Simulation summary

r2SCAN+rVV10, from the optical spectrum predicts that Ag2ZnCl6 (C222) has a Drude plasma energy ħω_p of 2.68 eV.

PET-OMAD-S (machine-learned potential) predicts that Na2O (Fm-3m) (at 7.5 GPa) has an isotropic aggregate VP of 6.788 km s⁻¹, a shear sound speed (polycrystalline) of 3.631 km s⁻¹ and a θD from the mean sound velocity of 519.7 K.

r2SCAN+rVV10 predicts that K3NaBaSb2 (R3m) has a volume of 37.7 Å^3/atom.

r2SCAN gives TiMoSn (Pnma) a net magnetization of 0.00 μB/atom.

r2SCAN+D3(BJ) gives a 2D form of 1T-PtSe2 (P-3m1) (3 layers) a cleavage energy of 0.45 J m-2.

PBEsol gives rock-salt PbSe a calculated Eg (direct) of 0.167 eV. When PbSe (Fm-3m) is measured, the smallest direct gap is 0.29 eV (rocksalt, 300 K).

r2SCAN gives HfO2 (Pca21) a crystal density of 10.52 g cm⁻³, an E_hull (compound itself excluded from the hull) of 21 meV atom⁻¹ and an E_coh per atom of 7.83 eV per atom. In experiments on HfO2 (phase not stated), the density is 10.2 g/cm³ and the cohesive energy is 7.98 eV per atom (atomization enthalpy at 298 K, from measured heats, thermochemical cycle).

HSE06@PBE gives Sr2AsI (R-3m) a calculated Eg (direct) of 2.286 eV.

r2SCAN predicts that LiOsO3 (R-3) has a largest site-resolved magnetic moment of 1.41 μ_B and a magnetisation μ0M of 0.65 T.

HSE06 gives NaCuHfSe2S (Cmcm) a calculated minimum vertical gap between the valence and conduction bands of 1.33 eV and a calculated SOC-corrected band gap of 1.20 eV.

HSE06 predicts that RbKLiAlF6 (F-43m) has a calculated minimum vertical gap between the valence and conduction bands of 10.06 eV.

r2SCAN+rVV10 gives CrSn2TaO6 (R3) a calculated minimum vertical gap between the valence and conduction bands of 2.20 eV.

r2SCAN gives NaCaHg2 (Fm-3m) a ρph(300 K) along the best-conducting direction (r2SCAN) of 19.90 uOhm cm, a ratio of the largest to the smallest principal resistivity calculated with r2SCAN of 1, a phonon-limited resistivity at 77 K from the Ziman formula (r2SCAN) of 4.71 uOhm cm, a temperature coefficient of the phonon-limited resistivity at 300 K in r2SCAN of 0.34 % per K, a Drude transport lifetime τtr at T = 300 K of 5.1 fs and a plasma energy ħω_p (r2SCAN) of 6.95 eV.

PBE gives Co9Cl (P4/nmm) a largest site-resolved magnetic moment of 1.84 μ_B, a magnetisation μ0M of 1.36 T, a magnitude of the spin polarisation P at the Fermi energy of 78 % and an energetic preference for ferromagnetism over the lowest-lying alternative ordering of 67 meV per magnetic atom.

the study of a defect (r2SCAN, against HSE06's band edges) predicts that a hydrogen self-interstitial (H_i) in Mg2OsH6 (Fm-3m) has a defect formation energy at mid-gap under the most favorable growth conditions of 0.92 eV.

PBEsol predicts that ordered Sc0.75Al0.25N (I4/mmm) (+0.5% biaxial strain in the (001) plane) has a calculated Eg (direct) of 0.275 eV.